Computed values

r²SCAN predicts that Ba$_4$NaB$_3$N$_6$ (#229) (for T = 300 K) has a phonon frequency below which 50% of the heat is carried of 50 cm-1 and a phonon frequency below which 90% of the heat is carried of 115 cm-1.